First-principles data

Cu2TcO3 (space group P63/mcm) | r²SCAN+U | atomic volume 12 Å3/atom
fluorite-type LaH₂ (space group Fm3̄m, No. 225) | SCAN | net spin moment 0.0 μB/atom